Within HSE06@PBE, a (100) slab of mixed-valence perovskite AuCsBr₃ (11.5 Å slab) is found to have a theoretical E$_{g}$ (direct) of 1.662 eV. When bulk AuCsBr3 (distorted perovskite, I4/mmm) is measured, the optical gap is 1.6 eV (optical reflectivity). Within r2SCAN+SOC, mobile holes (h⁺) in Zn$_{3}$TeSe$_{2}$ (Cc, #9) is found to have a peak τ-scaled power factor σS²/τ at 300 K of 6.3 ×10¹⁰ W/(m K² s), a peak τ-scaled power factor σS²/τ at 600 K of 20 ×10¹⁰ W/(m K² s) and a peak τ-scaled power factor σS²/τ at 900 K of 36 ×10¹⁰ W/(m K² s). Within r2SCAN, PbCuAsO$_{4}$ (P-1, #2) is found to have an electric field gradient V$_{zz}$ at As of -1.99 ×10²¹ V/m², an electric field gradient asymmetry η at the arsenic nucleus of 0.88, a magnitude of the As quadrupole coupling constant of 15.0 MHz and a highest ν$_{NQR}$(As) of 8.40 MHz. wurtz-stannite Ag$_{2}$CdSiS$_{4}$ was studied in PET-OMAD-S (machine-learned potential), where its frequency of the lowest Γ-point optical mode (negative values denote imaginary frequencies) equals 33.76 cm⁻¹. Within r2SCAN+rVV10, Na$_{2}$HgSnI$_{6}$ (R3, #146) is found to have a formation enthalpy of -0.8 eV per atom. Within HSE06, lithium disulfide (P4$_{2}$/mnm, #136) is found to have a theoretical band gap of 2.8 eV. Within r2SCAN+rVV10, BaCuPH (P4/nmm) is found to have a volume of 19 Å³ per atom. LaIBr$_{2}$ (Cmc2$_{1}$, #36) (uniaxially strained by +1% along [100]) was studied in rVV10 (remark: without LO-TO splitting), where its ω$_{max}$(Γ) equals 156 cm⁻¹. Within r2SCAN+rVV10 with HSE06 band edges, a zirconium-on-scandium substitution in Sc$_{2}$TeSe$_{2}$ (Immm, #71) is found to have a zero-phonon line energy E$_{ZPL}$ for capture of a hole by the defect with charge 0 of 1.09 eV, a structural relaxation energy after a defect of charge 0 captures a hole of 0.18 eV, a mean phonon energy E$_{ph}$ for capture of a hole by the 0 charge state of 24 meV, a lower limit on the Huang–Rhys factor for hole capture by a center of charge 0 of 7.8, a classical activation barrier to radiationless hole capture at a centre of charge 0 of 1.11 eV and a vertical emission energy for radiative hole capture by the 0 state of 0.90 eV. Within r2SCAN, Na2PdSe2 (Cmc21) is found to have a powder SHG coefficient of 37.6 pm/V, a max. d$_{SHG}$ (all polarizations parallel) of 67.7 pm/V and a nonlinear optical Miller delta δ$_{M}$ of 0.153 pm/V. The complex formed by a nitrogen-on-oxygen substitution and a nitrogen-on-oxygen substitution in rutile tin dioxide was studied in HSE06, where its metastable double donor level (+1/+2) above E$_{v}$ equals 2.17 eV, its metastable double donor level (+1/+2) below E$_{c}$ equals 0.67 eV, its metastable donor level (0/+1) above E$_{v}$ equals 1.75 eV and its metastable donor level (0/+1) below E$_{c}$ equals 1.09 eV. Within r2SCAN, Y2VO4(AsO4) (I-4m2) is found to have a maximum Pockels coefficient r$_{max}$ of 1.10 pm/V, a maximum electro-optic figure of merit n³r of 7.02 pm/V and a largest electro-optic n³r normalised to the permittivity along the field of 0.56 pm/V. Within r2SCAN, Sr$_{2}$NiZn$_{6}$Ga (R-3m, #166) is found to have a closest Ni–Zn contact distance of 2.32 Å, a closest Zn–Ga contact distance of 2.55 Å and a closest Sr–Zn contact distance of 3.33 Å. Ra$_{2}$NpS$_{4}$ (Pbam, #55) was studied in r2SCAN+rVV10, where its effective valence band density of states (300 K) equals 3.2e+20 cm^-3, its spacing between the uppermost valence band and the next one of like spin equals 0.00 eV and its ΔE to VB top of opposite spin equals 0.78 eV. Fr2KDyCl6 (Fm-3m) was studied in r2SCAN+rVV10 (remark: 4f levels left out), where its E_above_hull equals 0.0 meV atom⁻¹, its density equals 4.18 g/cc and its formation enthalpy with spin-orbit coupling equals -2.525 eV per atom. Bi2MgO6 (P42/mnm) was studied in r2SCAN, where its volume equals 13 Å³ per atom. Within r2SCAN+SOC, electron transport in strontium pyrovanadate (C2/m, #12) is found to have a thermoelectric power (TEP) at 600 K with doping of 1e+18 per cubic centimetre of -816 μV K⁻¹, a thermoelectric power (TEP) at 600 K with doping of 1e+19 per cubic centimetre of -617 μV K⁻¹, a thermoelectric power (TEP) at 600 K with doping of 1e+20 per cubic centimetre of -419 μV K⁻¹ and a thermoelectric power (TEP) at 600 K with doping of 1e+21 per cubic centimetre of -222 μV K⁻¹. Within PBEsol, KCl$_{2}$ (C2/m, #12) is found to have an avg. NN distance at the K site (9 neighbors) of 3.429 Å. Within HSE06, a CdSbS$_{2}$Br(001) slab (C2/m, #12) (terminated by Br over Cd, from the bulk band edges) is found to have a surface ionization potential of 7.3 eV. Within HSE06+SOC, electron transport in ferroelectric orthorhombic hafnium oxide is found to have a thermoelectric power (TEP) at 900 K with doping of 1e+18 per cubic centimetre of -824 μV K⁻¹, a thermoelectric power (TEP) at 900 K with doping of 1e+19 per cubic centimetre of -625 μV K⁻¹, a thermoelectric power (TEP) at 900 K with doping of 1e+20 per cubic centimetre of -428 μV K⁻¹ and a thermoelectric power (TEP) at 900 K with doping of 1e+21 per cubic centimetre of -234 μV K⁻¹. Within r2SCAN, Mg$_{2}$CrIr$_{5}$B$_{2}$ (P4/mbm, #127) is found to have a magnetic moment per atom of 0.0 μ_B/atom. MgTiNiZn (F-43m, #216) was studied in r2SCAN, where its ε$_{2}$ at 0.5 eV excluding the intraband (Drude) term equals 37, its ε$_{2}$ at 0.75 eV excluding the intraband (Drude) term equals 79, its ε$_{2}$ at 1 eV excluding the intraband (Drude) term equals 49, its ε$_{2}$ at 1.25 eV excluding the intraband (Drude) term equals 24, its ε$_{2}$ at 1.5 eV excluding the intraband (Drude) term equals 19 and its ε$_{2}$ at 2 eV excluding the intraband (Drude) term equals 18. Sr$_{3}$SnS$_{4}$ (Pmm2, #25) was studied in r2SCAN+rVV10 and r2SCAN, where its longitudinal e$_{max}$ equals 0.78 C/m2, its maximum longitudinal piezoelectric strain constant equals 7.8 pC/N, its max. piezo charge constant d (shear mode) equals 16.1 pC/N, its absolute value of the hydrostatic piezoelectric modulus d$_{h}$ equals 3.4 pC/N, its longitudinal g$_{max}$ equals 53.4 mV m/N and its max. thickness-mode k² equals 2.3 %. Cu$_{5}$InSi (P4/mmm, #123) was studied in r2SCAN, where its closest Cu–Si contact distance equals 2.36 Å, its minimum Cu–Cu interatomic distance equals 2.58 Å and its closest Cu–In contact distance equals 2.68 Å. Sr4SiP4 (P42/nmc) was studied in r2SCAN+rVV10, where its mean atoms-in-molecules (AIM) basin volume for Sr equals 20.0 Å^3, its mean atoms-in-molecules (AIM) basin volume for Si equals 9.3 Å^3 and its mean atoms-in-molecules (AIM) basin volume for P equals 37.3 Å^3. Within r2SCAN+rVV10, a HfSeS/molybdenum trioxide heterobilayer (remark: unreliable, as it has next to no gap) is found to have an interfacial binding energy (E$_{b}$) of 10.2 meV/Å^2, an interface spacing of 2.97 Å and an interface dipole potential step of -0.945 eV. monoclinic MoO2 (P21/c) was studied in PBEsol, where its formation enthalpy equals -2.0 eV per atom. Experiment gives it a formation enthalpy of -588.9 kJ/mol (298 K). BaSrMgSi2O7 (P21) was studied in r2SCAN, where its rms displacement of O along the a axis at 298 K equals 0.088 Å, its root-mean-square displacement of oxygen atoms along b at 298 K equals 0.098 Å and its rms vibrational amplitude of oxygen in the c direction at 298 K equals 0.096 Å. W$_{2}$CuAl$_{5}$ (P4/mmm, #123) was studied in r2SCAN, where its electric field gradient V$_{zz}$ at Cu equals 3.76 ×10²¹ V/m², its electric field gradient asymmetry η at the copper nucleus equals 0.00, its magnitude of the Cu quadrupole coupling constant equals 20.0 MHz and its highest ν$_{NQR}$(Cu) equals 9.99 MHz. Within r2SCAN+rVV10 shifted to the HSE06 gap, Na$_{3}$BaSr$_{2}$BiSb$_{2}$ (Amm2, #38) is found to have a long-wavelength limit of the optical refractive index n$_{∞}$ of 2.98, a high-frequency dielectric constant ε$_{∞}$ of 8.86, a 589 nm refractive index of 3.89, a long-wavelength birefringence of 0.009, an optical anisotropy Δn (589 nm) of 0.555 and an energy at which direct absorption first reaches 1 per micrometre of 1.61 eV. A neutral missing lanthanum atom in LaIrO$_{5}$ (P-1, #2) (La-rich growth conditions) was studied in r2SCAN, where its formation energy equals 10.8 eV. Within HSEsol, Mn2IrRu2PtAl2 (P-4m2) (on the lattice of Mn2IrCo2PtAl2) is found to have a magnetic moment per atom of 0.9 μ_B/atom.